{"compound": "sanmartinite (zinc tungstate)", "method": "HSE06 with spin-orbit coupling where it matters, averaged at 300 K, over all directions", "mean hole mass in HSE06 [mₑ]": 2.31}
{"compound": "Ba2Zn3As2O2", "space_group": "I4/mmm", "method": "HSE06 with spin-orbit coupling where it matters, averaged at 300 K, over all directions", "mean hole mass in HSE06 [mₑ]": 0.43}
{"compound": "Ga3Cu3Si5P8S4", "space_group": "C2", "method": "HSE06 with spin-orbit coupling where it matters, averaged at 300 K, over all directions", "mean hole mass in HSE06 [mₑ]": 0.49}